Computed values

Crystal	Symmetry	Case	Method	Remark	Result
monoclinic indium gallium zinc oxide (InGaZnO4)	P2/m	Ga_{Zn}–W_{In} pair, ordered arrangement of the alloy atoms	r²SCAN	Ga_Zn–W_In(+4) may not be converged	(4+/3+) charge transition level above the VBM 1.08 eV
tetragonal silver bismuth fluoride (AgBiF4)	P4/mmm	point defect O_{F}	HSE06	further charges may be stable	(0/-) charge transition level above the VBM 1.01 eV; (0/-) charge transition level below the CBM 2.80 eV
sulvanite Cu3NbTe4	P-43m	interstitial Cu	r²SCAN+rVV10 with HSE06 band edges	-	(+/0) charge transition level above the VBM 1.23 eV; (+/0) charge transition level below the CBM 0.29 eV
cubic Sc2O3	Ia-3	F on O's site next to N on O's site	PBE0	the host may rearrange around F_O–N_O(+5)	(5+/3+) charge transition level above the VBM 1.35 eV
InGa3N4	Cm	O on N's site, site 2a at 0.43 0 0.74	r²SCAN with HSE06 band edges	further charges may be stable	(+/0) charge transition level above the VBM 2.16 eV; (+/0) charge transition level below the CBM 0.02 eV
diamond cubic Si	Fd-3m	Pt on Si's site next to interstitial Si	HSE06	Pt_Si–Si_i(+1) has rearranged away from the named sites; Pt_Si–Si_i(0) has rearranged away from the named sites	(+/0) charge transition level above the VBM 0.04 eV; (+/0) charge transition level below the CBM 1.11 eV
monoclinic CaO6P2	Cc	point defect C_{O}, crystallographic site 4a located at 0.11, 0.1, 0.54	HSE06	-	(2+/+) charge transition level above the VBM 1.47 eV; (2+/+) charge transition level below the CBM 6.22 eV; (+/0) charge transition level above the VBM 3.55 eV; (+/0) charge transition level below the CBM 4.14 eV; (0/-) charge transition level above the VBM 4.27 eV; (0/-) charge transition level below the CBM 3.42 eV
orthorhombic silver tantalum sulfide (AgTaS3)	Cmcm	point defect F_{S}, crystallographic site 4c, frac. coords. [0, 0.9, 0.25]	r²SCAN with HSE06 band edges	-	(+/0) charge transition level above the VBM 0.36 eV; (+/0) charge transition level below the CBM 0.03 eV
orthorhombic potassium calcium fluoride (KCaF3)	Pnma	point defect V_{F}, crystallographic site 4c, frac. coords. [0.47, 0.25, 0.58]	HSE06	-	(+/0) charge transition level above the VBM 6.99 eV; (+/0) charge transition level below the CBM 1.97 eV; (0/-) charge transition level above the VBM 8.40 eV; (0/-) charge transition level below the CBM 0.57 eV
UO3	Pm-3m	interstitial Cu	HSE06	The perfect crystal gains by a distortion that a defect or a carrier set off in another calculation, so it is probably unstable at 0 K, and these numbers are for the undistorted form	(3+/2+) charge transition level above the VBM 0.94 eV; (3+/2+) charge transition level below the CBM 2.30 eV
trigonal copper scandium sulfide (CuScS2)	P3m1	substitutional vanadium on the scandium site	r²SCAN with HSE06 band edges	-	(0/-) charge transition level above the VBM 0.87 eV; (0/-) charge transition level below the CBM 1.02 eV
a-Zr33.33O66.67 (at.%)	-	point defect Pd_{Zr}, mean value for the sites sampled	HSE06	this method failed its lab check; a learned potential made the glass	(+/0) charge transition level above the VBM 1.12 eV; (+/0) charge transition level below the CBM 4.09 eV; (0/-) charge transition level above the VBM 1.85 eV; (0/-) charge transition level below the CBM 3.36 eV; (-/2-) charge transition level above the VBM 2.06 eV; (-/2-) charge transition level below the CBM 3.15 eV
tetragonal Ag2GeMgS4	I-4	point defect V_{Mg}	r²SCAN with HSE06 band edges	further charges may be stable	(2+/0) charge transition level above the VBM 0.37 eV; (2+/0) charge transition level below the CBM 2.05 eV; (0/2-) charge transition level above the VBM 0.94 eV; (0/2-) charge transition level below the CBM 1.49 eV
tetragonal indium telluride (In2Te3)	I4_1md	point defect F_{Te}, 8b (0, 0.24, 0.23)	HSE06	-	(+/-) charge transition level above the VBM 0.98 eV; (+/-) charge transition level below the CBM 0.94 eV
orthorhombic FO3ScTe	Pnna	point defect V_{O}, site multiplicity 8, Wyckoff letter e, coordinates 0.06 0.55 0.59	DD-RSH-CAM	-	(2+/0) charge transition level above the VBM 3.01 eV; (2+/0) charge transition level below the CBM 2.92 eV; (0/2-) charge transition level above the VBM 4.40 eV; (0/2-) charge transition level below the CBM 1.54 eV
titanite-type CaGe2O5	C2/c	point defect V_{Ge}, site multiplicity 4, Wyckoff letter e, coordinates 0 0.69 0.25	HSE06	further charges may be stable	(2+/+) charge transition level above the VBM 1.75 eV; (2+/+) charge transition level below the CBM 2.88 eV; (+/0) charge transition level above the VBM 1.95 eV; (+/0) charge transition level below the CBM 2.67 eV
monoclinic N2O3Ti3	Cm	point defect F_{O}, crystallographic site 2a located at 0.91, 0, 0.56	r²SCAN with HSE06 band edges	-	(+/0) charge transition level above the VBM 2.96 eV; (+/0) charge transition level below the CBM 0.01 eV
tetragonal Cd2SeTe	I-42d	point defect Se_{i}	HSE06	-	(2+/0) charge transition level above the VBM 0.29 eV; (2+/0) charge transition level below the CBM 1.18 eV
coesite (SiO2)	C2/c	As on Si's site, site 8f at 0.22 0.41 0.46	DD-RSH-CAM	-	(+/-) charge transition level above the VBM 6.58 eV; (+/-) charge transition level below the CBM 3.93 eV
MgAl2TiO6	R3	Si on Al's site, site 3a at 0 0 0.21	r²SCAN with HSE06 band edges	-	(+/0) charge transition level above the VBM 4.39 eV; (+/0) charge transition level below the CBM 0.85 eV
foordite Nb2O6Sn	-	point defect Nb_{Sn}	DD-RSH-CAM	further charges may be stable	(3+/2+) charge transition level above the VBM 1.10 eV; (3+/2+) charge transition level below the CBM 1.72 eV; (2+/+) charge transition level above the VBM 1.75 eV; (2+/+) charge transition level below the CBM 1.08 eV
cubic barium zirconium titanium oxide (Ba2ZrTiO6)	Fm-3m	point defect V_{Ba}	HSE06	-	(2+/+) charge transition level above the VBM 0.54 eV; (2+/+) charge transition level below the CBM 3.32 eV
orthorhombic calcium aluminum sulfide (CaAl4S7)	Pmn2_1	point defect Si_{Al}, 4b (0.12, 0.65, 0.22)	HSE06	-	(+/-) charge transition level above the VBM 3.31 eV; (+/-) charge transition level below the CBM 1.21 eV
struvite (NH4MgPO4·6H2O)	-	point defect Tm_{Mg}	r²SCAN+rVV10 with HSE06 band edges	4f levels left out	(+/-) charge transition level above the VBM 4.94 eV; (+/-) charge transition level below the CBM 1.78 eV
orthorhombic SSeSi	Cmmm	point defect N_{Se}	HSE06	further charges may be stable	(0/-) charge transition level above the VBM 0.67 eV; (0/-) charge transition level below the CBM 2.37 eV
monoclinic lithium gallium tungsten oxide (LiGaW2O8)	P2/c	point defect Tb_{Li}	r²SCAN with HSE06 band edges	4f levels left out	(2+/+) charge transition level above the VBM 3.59 eV; (2+/+) charge transition level below the CBM 1.09 eV
zinc-blende GeSi	-	V_{Si}–V_{Si} pair, ordered arrangement of the alloy atoms	HSE06	v_Si–v_Si(+1) can rearrange into a lower defect; v_Si–v_Si(0) can rearrange into a lower defect; v_Si–v_Si can rearrange into a lower defect	(+/0) charge transition level above the VBM 0.14 eV; (+/0) charge transition level below the CBM 0.96 eV
orthorhombic Ca3OSi	Imma	point defect V_{Ca}, Wyckoff site 8g, x = 0.25, y = 0.52, z = 0.25	r²SCAN with HSE06 band edges	-	(0/-) charge transition level above the VBM 0.00 eV; (0/-) charge transition level below the CBM 0.58 eV; (-/2-) charge transition level above the VBM 0.01 eV; (-/2-) charge transition level below the CBM 0.58 eV
trigonal barium strontium oxide (BaSr2O3)	P-3m1	point defect N_{O}, 2d site at (1/3, 2/3, 0.82)	HSE06	further charges may be stable	(2+/+) charge transition level above the VBM 1.14 eV; (2+/+) charge transition level below the CBM 3.02 eV; (+/0) charge transition level above the VBM 1.24 eV; (+/0) charge transition level below the CBM 2.92 eV
rhombohedral Se8Sn3Te	R-3m	point defect V_{Se}, 18h position, fractional coordinates 0.16, 0.84, 0.08	r²SCAN+rVV10 with HSE06 band edges	further charges may be stable	(2+/+) charge transition level above the VBM 0.26 eV; (2+/+) charge transition level below the CBM 0.05 eV; (+/0) charge transition level above the VBM 0.29 eV; (+/0) charge transition level below the CBM 0.01 eV
Li2Pt(IO3)6	P3	Pt vacancy	HSE06	-	(3+/0) charge transition level above the VBM 0.56 eV; (3+/0) charge transition level below the CBM 2.97 eV; (0/-) charge transition level above the VBM 1.47 eV; (0/-) charge transition level below the CBM 2.06 eV
a-Ti33.33O66.67 (at.%)	-	point defect Zn_{Ti}, mean value for the sites sampled	HSE06	this method failed its lab check; a learned potential made the glass	(0/-) charge transition level above the VBM 2.39 eV; (0/-) charge transition level below the CBM 1.85 eV; (-/2-) charge transition level above the VBM 1.31 eV; (-/2-) charge transition level below the CBM 2.93 eV; (0/2-) charge transition level above the VBM 1.85 eV; (0/2-) charge transition level below the CBM 2.39 eV